DFT results

Crystal	Space group	Theory	Result
SrPd2Zn2	I4/mmm, no. 139	r2SCAN+rVV10	ρ_calc 7.45 g cm⁻³; cohesive energy (E_coh) 3.41 eV per atom; electronic density of states at the Fermi level N(E_F) 0.304 per eV per atom
RbHoO2	R-3m, no. 166	r²SCAN	ρ_calc 6.96 g cm⁻³; E_hull (compound itself excluded from the hull) -109 meV per atom
Heusler LiPd2Si	-	r²SCAN	ρ_calc 8.00 g cm⁻³; E_hull (compound itself excluded from the hull) -28 meV per atom; cohesive energy (E_coh) 4.29 eV per atom; electronic density of states at the Fermi level N(E_F) 0.38 per eV per atom
LaTh2H6	P-3m1	r2SCAN+rVV10	ρ_calc 8.04 g cm⁻³; cohesive energy (E_coh) 4.11 eV per atom; electronic density of states at the Fermi level N(E_F) 0.187 per eV per atom